{"formula": "rhombohedral YAl₃Ge₃", "sg": "R3̄", "xc": "r2SCAN", "states at the Fermi level [per eV per atom]": 0.11}
{"formula": "tetragonal In₂SeS₂", "sg": "I4₁md", "case": "holes", "xc": "HSE06 + SOC", "highest power factor over relaxation time (300 K) [×10¹⁰ W/(m K² s)]": 7.1, "highest power factor over relaxation time (600 K) [×10¹⁰ W/(m K² s)]": 12, "highest power factor over relaxation time (900 K) [×10¹⁰ W/(m K² s)]": 13}
{"formula": "chalcopyrite MgSiP2", "sg": "I-42d", "case": "(110) surface, ending in P over MgSi, from the bulk band edges", "xc": "r2SCAN", "surface electron affinity [eV]": 4.02}
{"formula": "tetragonal Fr₂NiCl₄", "sg": "I4/mmm", "xc": "r2SCAN+U+rVV10", "volume [Å³/atom]": 30.3}
{"formula": "monoclinic Pb₂Ti₄O₉F₂", "sg": "C2/m", "xc": "r2SCAN", "electrons per atom (filled shells, Pb 6s)": 1.9, "band centre from the valence band top (filled shells, Pb 6s) [eV]": -5.19, "electrons per atom (filled shells, Pb 6p)": 0.8, "band centre from the valence band top (filled shells, Pb 6p) [eV]": -3.51, "electrons per atom (filled shells, Ti 3d)": 1.9, "band centre from the valence band top (filled shells, Ti 3d) [eV]": -3.30}
{"formula": "orthorhombic In₄BSb₅", "sg": "Imm2", "case": "under biaxial strain of +1% in the (001) plane", "xc": "HSE03", "density of states within about 0.2 eV of the Fermi level [states/eV per atom]": 0.016, "energy relative to the unstrained cell [meV/atom]": 1.439, "mean in-plane stress, positive in tension [GPa]": 0.733}
{"formula": "monoclinic Zn₃PBrI₂", "sg": "Pm", "case": "neutral I monovacancy (2-fold site), 28 atoms per supercell", "xc": "r2SCAN", "net spin moment of the cell [μB]": 1, "largest spin moment on one atom [μB]": 0.234}
{"formula": "Fe5Si", "sg": "Cmmm", "case": "(010) surface, 5.9 Å film", "xc": "HSE06", "remark": "doubtful", "work function [eV]": 4.95}
{"formula": "rhombohedral LiCdSeI", "sg": "R3m", "xc": "PBEsol+D3", "volume [Å³/atom]": 28.4}
{"formula": "Ti4NbMn5", "sg": "P4/mmm", "xc": "r2SCAN + SOC", "orbital moments (spins along c, Nb) [μB]": -0.007, "orbital moments (spins along a, Nb) [μB]": -0.006}
{"formula": "monoclinic Rb₄(O₂)Br₃", "sg": "C2/c", "xc": "r2SCAN+rVV10 shifted to the HSE06 gap", "onset of direct absorption at 1 per μm [eV]": 4.55, "computed onset above band gap [eV]": 1.73, "onset of direct absorption at 10 per μm [eV]": 4.72, "direct absorption at 589 nm [per μm]": 0.00, "efficiency of an ideal solar cell 0.5 μm thick by direct absorption [%]": 0.6}
{"formula": "bilayer with Mg(OH)₂ on top of MoTe₂", "xc": "r2SCAN+rVV10", "binding energy [meV/Å²]": 14.2, "spacing [Å]": 2.78, "interface dipole [eV]": -0.157}
{"formula": "orthorhombic K₂CuVTe₄", "sg": "Fddd", "xc": "r2SCAN+rVV10", "electrons per atom (filled shells, K 3p)": 6.0, "band centre from the valence band top (filled shells, K 3p) [eV]": -14.17, "electrons per atom (filled shells, Cu 3d)": 9.8, "band centre from the valence band top (filled shells, Cu 3d) [eV]": -2.48, "electrons per atom (filled shells, V 3d)": 3.9, "band centre from the valence band top (filled shells, V 3d) [eV]": -1.90}
{"formula": "monoclinic CoO₂ (cobalt dioxide)", "sg": "C2/m", "xc": "r2SCAN+U+rVV10", "electron mass within layers [m_e]": 2.8, "electron density of states mass [m_e]": 8.4, "effective density of conduction states at 300 K [per cm³]": 6.1e+20, "distance to the next conduction band of its spin [eV]": 0.87, "hole mass [m_e]": 2.0, "hole mass within layers [m_e]": 2.3}
{"formula": "monoclinic P (phosphorus)", "sg": "Pm", "xc": "r2SCAN+rVV10 and r2SCAN", "electron Frohlich coupling": 0.040, "electron polaron binding [meV]": 1.4, "electron polaron mass [m_e]": 0.68, "hole Frohlich coupling": 0.036, "hole polaron binding [meV]": 1.3, "hole polaron mass [m_e]": 0.67}
{"formula": "cubic Ca₁₂MgAg₆", "sg": "Im3̄", "xc": "r2SCAN", "absorption of a small sphere in water (400 to 700 nm) [μm²/μm³]": 56, "absorption of a small sphere in water (700 to 1350 nm) [μm²/μm³]": 5.4}
{"formula": "P4/nmm LaSF(001) on P21/c XeF4(10-2)", "xc": "r2SCAN+rVV10 with HSE06 band edges", "valence offset (film less substrate) [eV]": 2.02, "conduction offset (film less substrate) [eV]": -0.27}
{"formula": "tetragonal HgCo(SCN)₄ (mercury(II) tetrathiocyanatocobaltate(II))", "sg": "I4̄", "xc": "r2SCAN", "hole mass (in the ab plane) [m_e]": 4.7, "hole mass (along c) [m_e]": 5.7}
{"formula": "monoclinic NiV₂Se₄", "sg": "C2/m", "xc": "r2SCAN", "bulk over shear modulus": 1.66, "longitudinal sound speed [km/s]": 4.71, "transverse sound speed [km/s]": 2.72, "mean sound speed [km/s]": 3.02, "Debye temperature [K]": 338, "minimum lattice thermal conductivity [W/(m K)]": 0.80}
{"formula": "tetragonal Hf₂FeNi", "sg": "P4/mmm", "xc": "r2SCAN", "magnetisation [T]": 0.18, "spin polarisation at Fermi level [%]": 12}
{"formula": "tetragonal MgV₂Pt₉", "sg": "P4/mmm", "xc": "r2SCAN", "remark": "metallic, and in good metals electrons carry most of the heat", "bulk over shear modulus": 2.24, "longitudinal sound speed [km/s]": 4.66, "transverse sound speed [km/s]": 2.47, "mean sound speed [km/s]": 2.76, "Debye temperature [K]": 334, "minimum lattice thermal conductivity [W/(m K)]": 0.88}
{"formula": "RhPt2Pd", "sg": "P4/mmm", "xc": "PET-OMat-S (machine-learned potential)", "lowest optical phonon at the zone centre (negative if imaginary) [cm⁻¹]": 79.00}
{"formula": "KLiZnP2O7", "sg": "P21/c", "xc": "r2SCAN", "formation energy [eV/atom]": -2.40}
{"formula": "orthorhombic BaZn₂O₃", "sg": "Immm", "xc": "r2SCAN", "static dielectric constant": 24.4}
{"formula": "monoclinic CH₅NO₂", "sg": "Pc", "case": "under 4 GPa pressure", "xc": "r2SCAN+D3(BJ)", "computed band gap [eV]": 4.49}
{"formula": "tetragonal EuAgSF", "sg": "P4/nmm", "xc": "HSE06", "remark": "without LO-TO splitting", "highest zone-center phonon frequency [cm-1]": 308}
{"formula": "SnGe2O6", "sg": "C2/c", "xc": "r2SCAN", "bulk over shear modulus": 1.54, "longitudinal sound speed [km/s]": 5.38, "transverse sound speed [km/s]": 3.18, "mean sound speed [km/s]": 3.52, "Debye temperature [K]": 442, "minimum lattice thermal conductivity [W/(m K)]": 1.2}
{"formula": "hexagonal Ru₇B₃(112̄0)/β-BeO₂H₂(001) interface", "xc": "r2SCAN+rVV10", "remark": "this method failed a lab check: work of separation", "work of separation [J/m²]": 0.804}
{"formula": "AlSiO3", "sg": "P-31m", "case": "F on O's site, in the growth that favours it most", "xc": "r2SCAN with HSE06 band edges", "formation energy with Fermi level at valence band top (charge +1) [eV]": -1.50, "formation energy with Fermi level at valence band top (charge 0) [eV]": 2.76, "formation energy with Fermi level at valence band top (charge -1) [eV]": 7.73}
{"formula": "Fe2P2O7", "sg": "C2/m", "case": "+0.5% uniaxial strain along [010]", "xc": "r2SCAN", "net magnetic moment [μB/atom]": 0.73}
{"formula": "Li3SbO3", "sg": "I-43m", "xc": "r2SCAN", "bulk modulus [GPa]": 59}
{"formula": "KLi2VCl6", "sg": "R-3", "xc": "r2SCAN+U+rVV10", "energy above hull [meV/atom]": 13, "density [g/cm³]": 2.16}